compound & symmetry & system & theory & remark & result \\
\hline
HfVIr & Imma & - & r2SCAN & - & mean interband ε2 from 800 to 2500 nm 40 \\
Hf2CoN & Cmcm & -1.6% uniaxial strain along [010] & PBEsol & - & lowest optical phonon at the zone centre (negative if imaginary) 56.29 cm⁻¹ \\
epsilon-lithium vanadyl phosphate & - & - & r2SCAN+U shifted to the HSE06 gap & - & onset of direct absorption at 1 per μm 3.40 eV; theoretical onset above band gap 0.18 eV; onset of direct absorption at 10 per μm 4.99 eV; direct absorption at 589 nm 0.00 per μm; efficiency of an ideal solar cell 0.5 μm thick by direct absorption 1.4 % \\
a-Ge₀.₄₄As₀.₂₄Se₀.₃₂ & - & - & r2SCAN+rVV10 & a learned potential made the glass; this method failed its lab check; its conductivities tend to be low & Allen-Feldman thermal conductivity (600 K) 0.222 W/(m K) \\